Calculated properties

compound & symmetry & system & functional & remark & binding energy of one added H atom [eV] & volume that one added H atom takes up [Å³] \\
\hline
TiMo$_2$B$_4$ & Immm, No. 71 & H at an interstitial site (H$_{i}$) & r²SCAN & in a cell of 28 atoms & -1.34 & 2.7 \\